Within DFT-r2SCAN, Zr₂NbIn in P4/mmm is found to have a volume of the conventional unit cell of 85.24 Å³, a number of formula units Z of 1 and a volume per atom of 21.31 Å³.